Calculated properties

Al3Zn4AgBa2 in P-4m2, #115 by r²SCAN -> conventional cell volume (10 atoms) 227.4 Å³
SnSrBaO4 in Cmcm, #63 by rigid-ion Morse (force field) -> unit cell volume (Z = 4) 440.1 Å³